At the r2SCAN level, Zn4BeS5 (I-4m2) shows an effective mass of conduction electrons within the a–b plane of 0.24 m0 and an electron effective mass along c of 0.28 m0.
According to r2SCAN, orthorhombic Ga9Ru3La2 (Cmcm, No. 63) has a Ga 4s electron count per atom (filled states) of 1.0, an occupied Ga 4s band centre relative to EF of -6.45 eV, a Ga 4p electron count per atom (filled states) of 2.0 and an occupied Ga 4p band centre relative to EF of -3.48 eV.
According to r2SCAN, hexagonal Sc10Ge3As3 (P-62m, No. 189) has a C11 of 203 GPa, a C12 of 62.3 GPa, a C13 of 40.5 GPa, a C33 of 156 GPa and a C44 of 65.1 GPa.
At the r2SCAN level, orthorhombic Ga2Sr3Ge3 (Cmcm, No. 63) shows a position of the reflectivity dip of 700 nm and a dip reflectance of 43 %.
According to r2SCAN, orthorhombic Ir3Ni (Imm2, No. 44) has an interband ε2 at 0.5 eV of 152, an interband ε2 at 0.75 eV of 93, an interband ε2 at 1 eV of 64, an interband ε2 at 1.25 eV of 49, an interband ε2 at 1.5 eV of 43 and an interband ε2 at 2 eV of 36.
According to r2SCAN, monoclinic C6H16Ag2Br4N2 (P21/c, No. 14) has a band gap Eg neglecting spin-orbit coupling (r2SCAN) of 3.20 eV.
According to r2SCAN, orthorhombic Ga2NiPr (Cmmm, No. 65) has a bulk resistivity at room temperature of 38.0 μΩ cm.
According to rev-vdW-DF2, the point defect I_Se (site 4 of 7) in trigonal Hf4Se7Te (P3m1, No. 156) (1 of 21 replaced) has a density of states within about 0.4 eV of the Fermi energy of 0.250 states/eV per atom.
According to r2SCAN+SOC, trigonal Sn2Sb2Te4S (P-3m1, No. 164) (remark: The undoped crystal's own electrons and holes change the coefficient by 10 μV/K or more up to 10¹⁸ per cm³ at 300 K, up to 10¹⁹ at 600 K and up to 10²⁰ at 900 K, and the second set's often at heavier doping and lower temperature too. Those values hang on the gap, and on giving electrons and holes the same relaxation time. r2SCAN usually makes a gap too narrow. HSE06 gives these bands a gap of 0.11 eV) has a thermopower S (undoped, c direction, 600 K) of 204 uV/K.
According to r2SCAN, orthorhombic RhYGe3 (Pmn21, No. 31) has a worst-axis ρ0λ of 61.6 ×10⁻¹⁶ Ω m².
According to r2SCAN, tetragonal InAgCl4 (I-4, No. 82) has a lowest optical phonon frequency at Γ (imaginary shown as negative) of 29.62 cm⁻¹, an average high-frequency dielectric constant of 2.887, a n_avg (long-wavelength limit, mean over directions) of 1.699 and an optical birefringence (extraordinary minus ordinary) of 0.053.
According to r2SCAN, the orthorhombic CuSbTe(011) surface (Pnma, No. 62) has a vacuum work function of 4.85 eV.